TlMnBrCl2 in P4/mmm / r²SCAN+U+rVV10 shifted to the HSE06 gap / refractive index extrapolated to infinite wavelength 2.02 / electronic dielectric constant 4.08 / RI at 589 nm 2.08 / long-wavelength Δn 0.025 / birefringence at 589 nm 0.030 / Abbe number 24
M'-type LuTaO4, XPS Ta 4f7/2 signal / HSE06 / core-electron binding energy (CEBE) measured from the VB top 22.56 eV
C8H4FN3O3 in P-1 / r²SCAN+rVV10 / mean Bader charge on carbon atoms 0.52 e / mean Bader charge on hydrogen atoms 0.25 e / mean Bader charge on oxygen atoms -0.73 e / mean Bader charge on nitrogen atoms -0.77 e / mean Bader charge on fluorine atoms -0.67 e
Rb2HgF5 in C2/c / r²SCAN / shortest Hg–F distance 2.08 angstrom / shortest Rb–F distance 2.75 angstrom
MgTaCo2 in P4/mmm, +1.6% biaxial strain in the (001) plane / HSE06 (remark: doubtful) / min. optical phonon freq. at Γ (imag. as negative) 160.9 cm⁻¹
La6IrCl11 in C2/m / r²SCAN+rVV10 / E_above_hull 0.0 meV atom⁻¹ / atomization energy per atom 5.15 eV atom⁻¹ / theoretical density 4.71 g/cm³ / ΔE_f with SOC -2.511 eV atom⁻¹
NbPdAl in Cmcm / r²SCAN / shortest Pd–Al distance 2.67 angstrom / d_NN(Nb–Nb) 2.68 angstrom
GeSnSe (10.4% Ge) in Pnma, random substitutional alloy / HSE06 / calculated band-gap energy 1.08 eV